* NdNi4Tl2In2 (space group P63/mmc): DFT-PBE cell volume 341.8 Å³, number of atoms in the cell 18
* YZnGa (space group P63/mmc): DFT-r2SCAN cell volume (Z = 2) 120.4 Å³, volume per atom 20.07 Å³
* Fe6In2B (space group P-62m): DFT-PBEsol unit cell volume (9 atoms) 115.7 Å³, volume per atom 12.86 Å³
* ZrPtSSe3 (space group Pm): r2SCAN+D3(BJ) conventional cell volume (Z = 1) 134.7 Å³
* CsVMo2O8 (space group P-3m1): DFT-r2SCAN volume of the conventional unit cell 225.5 Å³, number of formula units Z 1
* Rb3TaCl7 (space group P4/mbm): r2SCAN+rVV10 cell volume V 660.7 Å³, number of formula units Z 2
* KAlCr2O8 (space group R-3): DFT-r2SCAN unit cell volume (hexagonal axes) 483.1 Å³, number of atoms in the cell 36
* Sn2SSe3 (space group P2/m): rev-vdW-DF2 cell volume (12 atoms) 305.5 Å³